Simulation summary

[r²SCAN+rVV10] Cu2HfCl4F2 (space group Fmmm): unit cell volume = 821.5 Å³, number of atoms in the cell = 36
[r²SCAN+rVV10] Ti4C3Sb2 (space group No. 194): unit cell volume = 270.2 Å³, number of formula units Z = 2
[DFT (PBEsol)] Hf4PtCo intermetallic (space group No. 123): volume of the unit cell (6 atoms) = 107.9 Å³, volume per atom = 17.99 Å³
[DFT (r2SCAN)] IrCu2Al3 intermetallic (space group No. 65): cell volume (12 atoms) = 157.0 Å³